Valence-band holes in Y2GeTaN5 [Cmc21, orthorhombic] was studied in r2SCAN + SOC (remark: The undoped crystal's own electrons and holes change the coefficient by 10 μV/K or more up to 10¹⁸ per cm³ at 600 K and up to 10¹⁹ at 900 K, and the second set's often at heavier doping and lower temperature too. Those values, of which some even have their sign reversed, hang on the gap, and on giving electrons and holes the same relaxation time. r2SCAN usually makes a gap too narrow. HSE06 gives these bands a gap of 1.14 eV), where its S (300 K, doping 1e+18 cm⁻³) equals 477 μV/K, its S (300 K, doping 1e+19 cm⁻³) equals 283 μV/K, its S (300 K, doping 1e+20 cm⁻³) equals 120 μV/K and its S (300 K, doping 1e+21 cm⁻³) equals 48 μV/K.
Within r2SCAN with HSE06 band edges, indium phosphide (001) contacted by LaPd5 (remark: this method failed its lab check) is found to have an electron Schottky barrier of 0.26 eV and a hole Schottky barrier of 1.08 eV.
double perovskite Ba2YSbO6 [Fm-3m] was studied in DFT-r2SCAN, where its barium 5p occupation number per atom equals 5.9, its Ba 5p-band center vs. VBM (occupied states) equals -10.66 eV, its yttrium 4d occupation number per atom equals 1.4, its Y 4d-band center vs. VBM (occupied states) equals -2.43 eV, its antimony 5s occupation number per atom equals 0.7 and its Sb 5s-band center vs. VBM (occupied states) equals -7.22 eV.
Within r2SCAN+rVV10, K2Pd3Te4 [Fmmm, orthorhombic] is found to have a hull distance of 7 meV atom⁻¹, an E_coh of 3.47 eV atom⁻¹, a ρ_calc of 5.75 g cm⁻³ and a heat of formation with spin-orbit effects included of -0.667 eV atom⁻¹.
Within DFT-r2SCAN, WNiIr [Imm2, orthorhombic] is found to have a reflectance (λ = 450 nm) of 58 %, a reflectance (λ = 550 nm) of 59 %, a reflectance (λ = 633 nm) of 61 % and a reflectance (λ = 650 nm) of 61 %.
KMn4As3 [P4/mmm] was studied in PBEsol+DMFT, where its largest long-lived d-shell local moment in the paramagnetic state equals 3.824 μ_B and its instantaneous d-shell moment (maximum over sites) equals 3.934 μ_B.
CsLi6TaO6 [R-3m, rhombohedral] was studied in DFT-HSE06, where its calculated band gap equals 5.99 eV.
Within DFT-r2SCAN, the neutral magnesium vacancy in BaMgF4 [Cmc21, orthorhombic] (Mg-rich) is found to have a change in total magnetization of 0.0 μ_B.
Zr5Ru4In [P4/mmm, tetragonal] (-2.4% uniaxial strain along [100]) was studied in DFT-PBEsol, where its cell volume per atom equals 17.7 Å^3/atom.
Pd2Cu5Au [I4/mmm, tetragonal] was studied in DFT-r2SCAN, where its reflectance (λ = 450 nm) equals 56 %, its reflectance (λ = 550 nm) equals 62 %, its reflectance (λ = 633 nm) equals 66 % and its reflectance (λ = 650 nm) equals 67 %.
Fe3Co [Cmmm, orthorhombic] was studied in r2SCAN + SOC, where its μ₀M_spin equals 2.49 T. Measurements on Fe3Co (phase not stated) find a saturation magnetisation of 2.504 T (298 K).
the cadmium sulfide (10-10) (P63mc)/yttrium oxyorthogermanate (10-1) (C2/c) interface was studied in r2SCAN+rVV10, where its work of separation per unit area equals 0.72 J/m^2, its smallest cross-interface atomic separation equals 2.20 Å and its interface dipole barrier equals 0.23 eV.
Within DFT-PBEsol, a (110)-oriented CsPSSe2 surface [Immm, orthorhombic] (11.4 Å film) is found to have a surface energy σ of 0.07 J/m^2.
HfZr2Ni4Ge4 [Immm, orthorhombic] was studied in DFT-r2SCAN, where its Ni–Ge nearest-neighbor distance equals 2.38 Å, its Hf–Ge nearest-neighbor distance equals 2.75 Å and its Zr–Ni nearest-neighbor distance equals 2.83 Å.
the Ba0.5Pb0.5TiO3–K0.5Ag0.5NbO3 heterointerface on K0.5Ag0.5NbO3(001) was studied in a dielectric-dependent hybrid + SOC (remark: this method failed a lab check: barrier for electrons), where its CBM of K0.5Ag0.5NbO3 relative to Ba0.5Pb0.5TiO3 equals -0.376 eV.
ScCu2Co [P4/mmm, tetragonal] (on the lattice of ScIr2Co) was studied in DFT-PBEsol, where its near-Fermi-level density of states (DOS, window half-width ≈ 0.2 eV) equals 0.360 states/eV per atom, its mean magnitude of the group velocity on the Fermi surface equals 3.633 10⁵ m/s and its largest atomic spin magnetic moment equals 0.000 μ_B.
Within DFT-r2SCAN, Ho5Ga3 [P63/mcm, hexagonal] is found to have a μ_net without 4f moments of 0.82 μB per formula unit, a magnetic polarization J with 4f moments omitted of 0.046 T and a P(EF) in % without 4f magnetic moments of 2.
Within DFT-HSE06, a (100)-oriented BaSnS2 surface [P21/c, monoclinic] (S-terminated, with Sn and S beneath, from the bulk band edges) is found to have an E_vac − E_VBM of 6.31 eV.
Within DFT-r2SCAN, Lu2Cu(SO4)2(TeO3)2 [P-1, triclinic] (at 300 K) is found to have a phononic part of the thermal conductivity for heat flow along the crystallographic a axis of 2.9 W/(m·K), a lattice thermal conductivity along the b axis of 1.5 W/(m·K) and a c-axis lattice thermal conductivity of 1.6 W/(m·K).
LaSnSe [I4/mmm, tetragonal] was studied in r2SCAN+rVV10, where its lanthanum 5d occupation number per atom equals 1.9, its lanthanum 4f occupation number per atom equals 0.2, its barycentre of the filled part of the La 4f band referenced to the Fermi energy equals -1.88 eV, its tin 5s occupation number per atom equals 1.4, its barycentre of the filled part of the Sn 5s band referenced to the Fermi energy equals -6.94 eV and its tin 5p occupation number per atom equals 2.7.
Nb2VN3 [Cm, monoclinic] (+1.2% uniaxial strain along [100]) was studied in DFT-r2SCAN, where its cell volume per atom equals 10.1 Å^3/atom.
Within DFT-r2SCAN, CoInNbS3 [P21/m, monoclinic] is found to have an electronic density of states at the Fermi level N(EF) of 0.11 per eV per atom.
Within r2SCAN+rVV10, Cs8Bi2Te [Immm] is found to have a hole effective mass along the b axis of 1.0 m₀, a hole effective mass along a of 1.3 m₀ and an effective hole mass along the crystallographic c axis of 3.5 m₀.
Within r2SCAN+U, NaUF6 [Fm-3m, cubic] is found to have a spin splitting between the valence band edges of 2.32 eV and an E_CBM(opposite spin) − E_CBM of 0.05 eV.